With hybrid DFT (HSE06), we obtain for a nearest-neighbor Y<sub>Zr</sub>–Al<sub>Hf</sub> pair in HZO (Pc) (an ordered alloy) (remark: shallow levels aren't counted) a lower limit of the stable charge-state range of -2 e.
Calculations on a nearest-neighbor Y<sub>La</sub>–N<sub>O</sub> pair in hexagonal lanthanum(III) oxide with hybrid DFT (HSE06) (remark: shallow levels aren't counted) yield a lower limit of the stable charge-state range of -1 e.
With hybrid DFT (HSE06), we obtain for a nearest-neighbor Ga<sub>Zr</sub>–Ca<sub>Zr</sub> pair in m-zirconium oxide (remark: a level of Ca_Zr–Ga_Zr may be missing; shallow levels aren't counted) a lower limit of the stable charge-state range of -3 e.